tetragonal Ga₂Nb (I4₁/amd, No. 141)
functional: a learned potential
height above the crystal of the lowest other structure that a search finds, as a learned potential alone relaxes both: -44 meV per atom